Simulation summary

| Compound | Symmetry | Theory | Result |
|---|---|---|---|
| cubic La$_4$Ir$_7$Ge$_6$ | Im-3m | DFT (r2SCAN) | zz component of the La electric-field-gradient tensor in its principal axis system 19.3 ×10²¹ V/m²; EFG asymmetry (La) 0.00; abs(C$_Q$) for La 96.0 MHz; position of the highest-frequency peak in the lanthanum NQR spectrum 20.6 MHz; zz component of the Ge electric-field-gradient tensor in its principal axis system 3.74 ×10²¹ V/m²; EFG asymmetry (Ge) 0.00 |
| RbTlHgCl6 | P312 | r²SCAN+rVV10 | zz component of the Cl electric-field-gradient tensor in its principal axis system -11.6 ×10²¹ V/m²; EFG asymmetry (Cl) 0.78; abs(C$_Q$) for Cl 23.0 MHz; position of the highest-frequency peak in the chlorine NQR spectrum 12.6 MHz |
| lacunar spinel GaTi$_4$S$_8$ | - | DFT (r2SCAN) | zz component of the Ga electric-field-gradient tensor in its principal axis system -0.08 ×10²¹ V/m²; EFG asymmetry (Ga) 0.00; abs(C$_Q$) for Ga 0.334 MHz; position of the highest-frequency peak in the gallium NQR spectrum 0.167 MHz; zz component of the Ti electric-field-gradient tensor in its principal axis system 1.80 ×10²¹ V/m²; EFG asymmetry (Ti) 0.03 |
| hexagonal LuNi$_4$B | P6/mmm | DFT (r2SCAN) | zz component of the B electric-field-gradient tensor in its principal axis system -0.66 ×10²¹ V/m²; EFG asymmetry (B) 0.00; abs(C$_Q$) for B 0.648 MHz; position of the highest-frequency peak in the boron NQR spectrum 0.324 MHz |
| orthorhombic Zr$_2$Be$_2$Cd | Cmmm | DFT (r2SCAN) | zz component of the Zr electric-field-gradient tensor in its principal axis system 2.53 ×10²¹ V/m²; EFG asymmetry (Zr) 0.48; abs(C$_Q$) for Zr 10.8 MHz; position of the highest-frequency peak in the zirconium NQR spectrum 3.10 MHz; zz component of the Be electric-field-gradient tensor in its principal axis system -0.18 ×10²¹ V/m²; EFG asymmetry (Be) 0.06 |
| hexagonal Zr$_6$CrSi$_2$ | P-62m | DFT (r2SCAN) | zz component of the Cr electric-field-gradient tensor in its principal axis system 4.55 ×10²¹ V/m²; EFG asymmetry (Cr) 0.08; abs(C$_Q$) for Cr 16.5 MHz; position of the highest-frequency peak in the chromium NQR spectrum 8.26 MHz; zz component of the Si electric-field-gradient tensor in its principal axis system 1.88 ×10²¹ V/m²; EFG asymmetry (Si) 0.05 |
| monoclinic LaBiSe$_3$ | P2$_1$/m | r²SCAN+rVV10 | zz component of the La electric-field-gradient tensor in its principal axis system -6.50 ×10²¹ V/m²; EFG asymmetry (La) 0.96; abs(C$_Q$) for La 32.4 MHz; position of the highest-frequency peak in the lanthanum NQR spectrum 6.25 MHz; zz component of the Bi electric-field-gradient tensor in its principal axis system -11.7 ×10²¹ V/m²; EFG asymmetry (Bi) 0.01 |
| hexagonal antiperovskite Ba$_3$BiN | - | r²SCAN+rVV10 | zz component of the Ba electric-field-gradient tensor in its principal axis system 6.98 ×10²¹ V/m²; EFG asymmetry (Ba) 0.64; abs(C$_Q$) for Ba 39.8 MHz; position of the highest-frequency peak in the barium NQR spectrum 21.2 MHz; zz component of the Bi electric-field-gradient tensor in its principal axis system 8.23 ×10²¹ V/m²; EFG asymmetry (Bi) 0.00 |
| orthorhombic RhPtAl | Pnma | DFT (r2SCAN) | zz component of the Rh electric-field-gradient tensor in its principal axis system -3.22 ×10²¹ V/m²; EFG asymmetry (Rh) 0.46; zz component of the Al electric-field-gradient tensor in its principal axis system 1.81 ×10²¹ V/m²; EFG asymmetry (Al) 0.18; abs(C$_Q$) for Al 6.40 MHz; position of the highest-frequency peak in the aluminum NQR spectrum 1.91 MHz |
| Sr8In | I4/mmm | DFT (r2SCAN) | zz component of the In electric-field-gradient tensor in its principal axis system -6.68 ×10²¹ V/m²; EFG asymmetry (In) 0.00; abs(C$_Q$) for In 125 MHz; position of the highest-frequency peak in the indium NQR spectrum 20.8 MHz |
| MoBr3 | P63/mcm | r²SCAN+U+rVV10 | zz component of the Mo electric-field-gradient tensor in its principal axis system -0.79 ×10²¹ V/m²; EFG asymmetry (Mo) 0.00; abs(C$_Q$) for Mo 0.420 MHz; position of the highest-frequency peak in the molybdenum NQR spectrum 0.126 MHz; zz component of the Br electric-field-gradient tensor in its principal axis system -28.6 ×10²¹ V/m²; EFG asymmetry (Br) 0.25 |
| tetragonal MgWRh$_2$ | P4/mmm | DFT (r2SCAN) | zz component of the Mg electric-field-gradient tensor in its principal axis system 0.11 ×10²¹ V/m²; EFG asymmetry (Mg) 0.00; abs(C$_Q$) for Mg 0.551 MHz; position of the highest-frequency peak in the magnesium NQR spectrum 0.165 MHz; zz component of the W electric-field-gradient tensor in its principal axis system 2.27 ×10²¹ V/m²; EFG asymmetry (W) 0.00 |
| tetragonal Nb$_2$WMn | P4/mmm | DFT (r2SCAN) | zz component of the Mn electric-field-gradient tensor in its principal axis system 1.80 ×10²¹ V/m²; EFG asymmetry (Mn) 0.00; abs(C$_Q$) for Mn 14.4 MHz; position of the highest-frequency peak in the manganese NQR spectrum 4.31 MHz |
| rhombohedral SnBiAs$_2$ | R3m | r²SCAN+rVV10 | zz component of the Bi electric-field-gradient tensor in its principal axis system 4.02 ×10²¹ V/m²; EFG asymmetry (Bi) 0.00; abs(C$_Q$) for Bi 41.1 MHz; position of the highest-frequency peak in the bismuth NQR spectrum 6.84 MHz |
| tetragonal ZrNb$_4$Mn$_5$ | P4/mmm | DFT (r2SCAN) | zz component of the Zr electric-field-gradient tensor in its principal axis system -4.83 ×10²¹ V/m²; EFG asymmetry (Zr) 0.00; abs(C$_Q$) for Zr 20.5 MHz; position of the highest-frequency peak in the zirconium NQR spectrum 6.16 MHz |
| UCa2K2Se6 | C2/m, no. 12 | r²SCAN+rVV10 | zz component of the K electric-field-gradient tensor in its principal axis system -1.25 ×10²¹ V/m²; EFG asymmetry (K) 0.26; abs(C$_Q$) for K 1.82 MHz; position of the highest-frequency peak in the potassium NQR spectrum 0.920 MHz; zz component of the Ca electric-field-gradient tensor in its principal axis system 0.67 ×10²¹ V/m²; EFG asymmetry (Ca) 0.20 |